Simulation summary

DFT (r2SCAN) predicts that Sc3Pd12Ga (No. 123) has an average interband contribution to Im(ε) in the 800–2500 nm range of 24. DFT (r2SCAN) gives TiPd6Al2 (C2/m) an average interband contribution to Im(ε) in the 800–2500 nm range of 45. DFT (r2SCAN) predicts that Sc2HfAlN (No. 123) has an average interband contribution to Im(ε) in the 800–2500 nm range of 6.3. DFT (r2SCAN) gives Pd9AgAl2 (No. 123) an average interband contribution to Im(ε) in the 800–2500 nm range of 49. DFT (r2SCAN) gives La3Pd2Pt7 (No. 166) an average interband contribution to Im(ε) in the 800–2500 nm range of 38. DFT (r2SCAN) predicts that YPt2Zn (No. 62) has an average interband contribution to Im(ε) in the 800–2500 nm range of 30. DFT (r2SCAN) predicts that YWB3 (No. 11) has an average interband contribution to Im(ε) in the 800–2500 nm range of 31. DFT (r2SCAN) gives ZrP2 (Pnma) an average interband contribution to Im(ε) in the 800–2500 nm range of 24.